Simulation summary

formula & symmetry & method & result \\
\hline
ZrTa5Nb4 & P4/mmm & r2SCAN meta-GGA & 4d orbital population per Zr atom (occupied states) 3.1; mean energy of the filled zirconium 4d states measured from the Fermi level -1.48 eV; 5d orbital population per Ta atom (occupied states) 3.9; mean energy of the filled tantalum 5d states measured from the Fermi level -1.62 eV; 4d orbital population per Nb atom (occupied states) 4.3; mean energy of the filled niobium 4d states measured from the Fermi level -1.72 eV \\
CaSb3 & C2/m & r²SCAN+rVV10 & 5s orbital population per Sb atom (occupied states) 1.8; mean energy of the filled antimony 5s states measured from the Fermi level -9.34 eV; 5p orbital population per Sb atom (occupied states) 3.6; mean energy of the filled antimony 5p states measured from the Fermi level -2.91 eV \\
Ca4BiI5 & C2/m & r²SCAN+rVV10 & 6s orbital population per Bi atom (occupied states) 1.8; band center ε_6s − E_VBM of occupied Bi states -9.76 eV; 6p orbital population per Bi atom (occupied states) 5.1; band center ε_6p − E_VBM of occupied Bi states -1.00 eV; 5p orbital population per I atom (occupied states) 5.7; band center ε_5p − E_VBM of occupied I states -3.44 eV \\
CuCrV4O12 & C2 & r²SCAN+U & 2p orbital population per O atom (occupied states) 4.8; band center ε_2p − E_VBM of occupied O states -4.71 eV \\
Ag3SiS4 & I-42m & r2SCAN meta-GGA & 4d orbital population per Ag atom (occupied states) 9.8; mean energy of the filled silver 4d states measured from the Fermi level -3.32 eV; 3p orbital population per Si atom (occupied states) 2.2; 3p orbital population per S atom (occupied states) 4.8; mean energy of the filled sulfur 3p states measured from the Fermi level -3.13 eV \\
Ni7As & Fm-3m & r2SCAN meta-GGA & 3d orbital population per Ni atom (occupied states) 8.8; mean energy of the filled nickel 3d states measured from the Fermi level -2.27 eV; 4s orbital population per As atom (occupied states) 1.7; mean energy of the filled arsenic 4s states measured from the Fermi level -12.80 eV; 4p orbital population per As atom (occupied states) 3.7; mean energy of the filled arsenic 4p states measured from the Fermi level -6.07 eV \\
Ag3BrCl3 & P21/m & r²SCAN+rVV10 & 4d orbital population per Ag atom (occupied states) 9.8; mean energy of the filled silver 4d states measured from the Fermi level -2.74 eV; 4p orbital population per Br atom (occupied states) 5.4; mean energy of the filled bromine 4p states measured from the Fermi level -2.13 eV; 3p orbital population per Cl atom (occupied states) 5.5; mean energy of the filled chlorine 3p states measured from the Fermi level -3.26 eV \\
BaCaGa2 & Pnma & r2SCAN meta-GGA & 5p orbital population per Ba atom (occupied states) 6.0; mean energy of the filled barium 5p states measured from the Fermi level -13.99 eV; 4s orbital population per Ga atom (occupied states) 1.4; mean energy of the filled gallium 4s states measured from the Fermi level -5.81 eV; 4p orbital population per Ga atom (occupied states) 2.9; mean energy of the filled gallium 4p states measured from the Fermi level -1.48 eV \\
LiAg2Cl4 & Imma & r2SCAN meta-GGA & 4d orbital population per Ag atom (occupied states) 9.7; band center ε_4d − E_VBM of occupied Ag states -2.53 eV; 3p orbital population per Cl atom (occupied states) 5.6; band center ε_3p − E_VBM of occupied Cl states -2.63 eV \\
GdFeC2 & Amm2 & r2SCAN meta-GGA & 5d orbital population per Gd atom (occupied states) 2.0; mean energy of the filled gadolinium 5d states measured from the Fermi level -3.54 eV; 4f orbital population per Gd atom (occupied states) 7.1; mean energy of the filled gadolinium 4f states measured from the Fermi level -5.01 eV; 3d orbital population per Fe atom (occupied states) 6.6; mean energy of the filled iron 3d states measured from the Fermi level -2.61 eV \\
Ba2AuGe & Cmcm & r2SCAN meta-GGA & 5p orbital population per Ba atom (occupied states) 6.0; mean energy of the filled barium 5p states measured from the Fermi level -14.15 eV; 5d orbital population per Au atom (occupied states) 9.9; mean energy of the filled gold 5d states measured from the Fermi level -4.79 eV; 4s orbital population per Ge atom (occupied states) 1.6; mean energy of the filled germanium 4s states measured from the Fermi level -7.86 eV \\
K4RhSbCl12 & P4/mmm & r²SCAN+rVV10 & 5p orbital population per Sb atom (occupied states) 2.2; 3p orbital population per Cl atom (occupied states) 5.5; band center ε_3p − E_VBM of occupied Cl states -3.01 eV \\
YPdAsO & P4/nmm & r2SCAN meta-GGA & 4p orbital population per As atom (occupied states) 3.6; mean energy of the filled arsenic 4p states measured from the Fermi level -3.87 eV; 2p orbital population per O atom (occupied states) 4.9; mean energy of the filled oxygen 2p states measured from the Fermi level -4.62 eV \\
Nb2Mo4Al3C3 & C2/c & r2SCAN meta-GGA & 2p orbital population per C atom (occupied states) 3.1; mean energy of the filled carbon 2p states measured from the Fermi level -5.39 eV \\
RbV3Sb5 & P6/mmm & r²SCAN+rVV10 & 5p orbital population per Sb atom (occupied states) 3.5; mean energy of the filled antimony 5p states measured from the Fermi level -3.26 eV \\
Sr2AgPtO6 & P21/c & r2SCAN meta-GGA & 4d orbital population per Ag atom (occupied states) 9.3; mean energy of the filled silver 4d states measured from the Fermi level -3.62 eV; 5d orbital population per Pt atom (occupied states) 7.2; mean energy of the filled platinum 5d states measured from the Fermi level -4.97 eV; 2p orbital population per O atom (occupied states) 5.0; mean energy of the filled oxygen 2p states measured from the Fermi level -2.68 eV \\
Pb2YSbO6 & C2/c & r2SCAN meta-GGA & 5s orbital population per Sb atom (occupied states) 0.7; band center ε_5s − E_VBM of occupied Sb states -7.86 eV; 5p orbital population per Sb atom (occupied states) 1.1; band center ε_5p − E_VBM of occupied Sb states -4.57 eV; 2p orbital population per O atom (occupied states) 5.0; band center ε_2p − E_VBM of occupied O states -2.25 eV \\
CsBa(BH4)3 & P21212 & r2SCAN meta-GGA & 5p orbital population per Cs atom (occupied states) 6.0; band center ε_5p − E_VBM of occupied Cs states -5.63 eV; 5p orbital population per Ba atom (occupied states) 6.0; band center ε_5p − E_VBM of occupied Ba states -10.13 eV; 2p orbital population per B atom (occupied states) 2.9; band center ε_2p − E_VBM of occupied B states -0.65 eV \\
Tb3MnB7 & Cmcm & r2SCAN meta-GGA & 5d orbital population per Tb atom (occupied states) 2.1; mean energy of the filled terbium 5d states measured from the Fermi level -3.16 eV; 3d orbital population per Mn atom (occupied states) 5.7; mean energy of the filled manganese 3d states measured from the Fermi level -2.52 eV; 2p orbital population per B atom (occupied states) 2.4; mean energy of the filled boron 2p states measured from the Fermi level -3.79 eV \\
La6RuZn5 & Immm & r2SCAN meta-GGA & 5d orbital population per La atom (occupied states) 2.6; mean energy of the filled lanthanum 5d states measured from the Fermi level -1.70 eV; 4f orbital population per La atom (occupied states) 0.2; mean energy of the filled lanthanum 4f states measured from the Fermi level -1.07 eV; 4d orbital population per Ru atom (occupied states) 7.4; mean energy of the filled ruthenium 4d states measured from the Fermi level -1.74 eV \\
C21H30AgF6Sb & R3 & r²SCAN+rVV10 & 5p orbital population per Sb atom (occupied states) 0.8; band center ε_5p − E_VBM of occupied Sb states -6.30 eV; 1s orbital population per H atom (occupied states) 0.7; band center ε_1s − E_VBM of occupied H states -4.65 eV; 2p orbital population per F atom (occupied states) 5.6; band center ε_2p − E_VBM of occupied F states -4.21 eV \\
Mg2ZnGa5 & Pbam & r2SCAN meta-GGA & 3d orbital population per Zn atom (occupied states) 10; mean energy of the filled zinc 3d states measured from the Fermi level -7.75 eV; 4s orbital population per Ga atom (occupied states) 1.3; mean energy of the filled gallium 4s states measured from the Fermi level -5.85 eV; 4p orbital population per Ga atom (occupied states) 2.4; mean energy of the filled gallium 4p states measured from the Fermi level -3.86 eV \\
Mg2Zn16Ga & R3m & r2SCAN meta-GGA & 3d orbital population per Zn atom (occupied states) 10; mean energy of the filled zinc 3d states measured from the Fermi level -8.01 eV; 4s orbital population per Ga atom (occupied states) 1.7; mean energy of the filled gallium 4s states measured from the Fermi level -6.47 eV; 4p orbital population per Ga atom (occupied states) 3.5; mean energy of the filled gallium 4p states measured from the Fermi level -3.69 eV \\
Y3In2Al & P4/mmm & r2SCAN meta-GGA & 3p orbital population per Al atom (occupied states) 2.2; mean energy of the filled aluminum 3p states measured from the Fermi level -2.32 eV \\
Mg3CuGa2 & Ibam & r2SCAN meta-GGA & 3d orbital population per Cu atom (occupied states) 9.8; mean energy of the filled copper 3d states measured from the Fermi level -3.28 eV; 4s orbital population per Ga atom (occupied states) 1.6; mean energy of the filled gallium 4s states measured from the Fermi level -6.38 eV; 4p orbital population per Ga atom (occupied states) 3.3; mean energy of the filled gallium 4p states measured from the Fermi level -2.51 eV \\
LaNiSn3 & Cmmm & r2SCAN meta-GGA & 5d orbital population per La atom (occupied states) 2.3; mean energy of the filled lanthanum 5d states measured from the Fermi level -2.26 eV; 4f orbital population per La atom (occupied states) 0.2; mean energy of the filled lanthanum 4f states measured from the Fermi level -1.63 eV; 3d orbital population per Ni atom (occupied states) 8.9; mean energy of the filled nickel 3d states measured from the Fermi level -1.94 eV \\
Sc6Co5Cu & Immm & r2SCAN meta-GGA & 3d orbital population per Sc atom (occupied states) 2.0; mean energy of the filled scandium 3d states measured from the Fermi level -1.80 eV; 3d orbital population per Co atom (occupied states) 7.9; mean energy of the filled cobalt 3d states measured from the Fermi level -1.82 eV; 3d orbital population per Cu atom (occupied states) 9.7; mean energy of the filled copper 3d states measured from the Fermi level -3.49 eV \\
Ac3TaO7 & Cmcm & r2SCAN meta-GGA & 2p orbital population per O atom (occupied states) 4.8; band center ε_2p − E_VBM of occupied O states -1.68 eV \\
C8H16Br4S4Sn & Cmcm & r²SCAN+rVV10 & 5s orbital population per Sn atom (occupied states) 1.2; band center ε_5s − E_VBM of occupied Sn states -7.88 eV; 5p orbital population per Sn atom (occupied states) 1.9; 2p orbital population per C atom (occupied states) 3.3; 1s orbital population per H atom (occupied states) 0.7; band center ε_1s − E_VBM of occupied H states -5.70 eV \\
Zr6TiBi2 & P-62m & r2SCAN meta-GGA & 6p orbital population per Bi atom (occupied states) 3.7; mean energy of the filled bismuth 6p states measured from the Fermi level -3.58 eV \\
Ca3AuSn2 & P4/mmm & r2SCAN meta-GGA & 5d orbital population per Au atom (occupied states) 9.8; mean energy of the filled gold 5d states measured from the Fermi level -4.69 eV; 5s orbital population per Sn atom (occupied states) 1.7; mean energy of the filled tin 5s states measured from the Fermi level -7.10 eV; 5p orbital population per Sn atom (occupied states) 3.5; mean energy of the filled tin 5p states measured from the Fermi level -1.94 eV \\
YAuAl4 & Cmcm & r2SCAN meta-GGA & 4d orbital population per Y atom (occupied states) 2.4; mean energy of the filled yttrium 4d states measured from the Fermi level -2.63 eV; 5d orbital population per Au atom (occupied states) 9.5; mean energy of the filled gold 5d states measured from the Fermi level -6.76 eV; 3p orbital population per Al atom (occupied states) 2.2; mean energy of the filled aluminum 3p states measured from the Fermi level -3.95 eV \\